Task: estimate the HSE06 + spin-orbit coupling result for holes in Sc2Ge2O7 in Fd-3m.
Answer: thermoelectric power at 900 K and a carrier density of 1e+18 cm⁻³ 861 μV K⁻¹, thermoelectric power at 900 K and a carrier density of 1e+19 cm⁻³ 662 μV K⁻¹, thermoelectric power at 900 K and a carrier density of 1e+20 cm⁻³ 464 μV K⁻¹ and thermoelectric power at 900 K and a carrier density of 1e+21 cm⁻³ 265 μV K⁻¹

Q: What does r2SCAN + spin-orbit coupling give for electron transport in O2 Rb1 Sm1 in R-3m, No. 166?
A: The thermoelectric power at 900 K and a carrier density of 1e+18 cm⁻³ is -675 μV K⁻¹, the thermoelectric power at 900 K and a carrier density of 1e+19 cm⁻³ is -477 μV K⁻¹, the thermoelectric power at 900 K and a carrier density of 1e+20 cm⁻³ is -282 μV K⁻¹ and the thermoelectric power at 900 K and a carrier density of 1e+21 cm⁻³ is -113 μV K⁻¹.

Q: What does r2SCAN + spin-orbit coupling give for valence-band holes in F2 Mg5 O8 Si2 in P2₁/c, No. 14?
A: The thermoelectric power at 900 K and a carrier density of 1e+18 cm⁻³ is 798 μV K⁻¹, the thermoelectric power at 900 K and a carrier density of 1e+19 cm⁻³ is 600 μV K⁻¹, the thermoelectric power at 900 K and a carrier density of 1e+20 cm⁻³ is 401 μV K⁻¹ and the thermoelectric power at 900 K and a carrier density of 1e+21 cm⁻³ is 204 μV K⁻¹.

Task: estimate the HSE06 + spin-orbit coupling result for holes in Li14P2O3N6 in P-3.
Answer: thermoelectric power at 900 K and a carrier density of 1e+18 cm⁻³ 848 μV K⁻¹, thermoelectric power at 900 K and a carrier density of 1e+19 cm⁻³ 650 μV K⁻¹, thermoelectric power at 900 K and a carrier density of 1e+20 cm⁻³ 451 μV K⁻¹ and thermoelectric power at 900 K and a carrier density of 1e+21 cm⁻³ 250 μV K⁻¹